- PtBa3Se2 in Immm, orthorhombic, for T = 600 K: r²SCAN+rVV10 phonon thermal conductivity 1.7 W/(m K), lattice thermal conductivity without isotope scattering 1.7 W/(m K), polycrystalline lattice thermal conductivity (100 nm grain size) 1.4 W/(m K), lattice contribution to the thermal diffusivity 1.5 mm²/s, ρc_v 1.19 MJ/(m³ K), heat-capacity-weighted anharmonic phonon linewidth as a percentage of frequency 3.4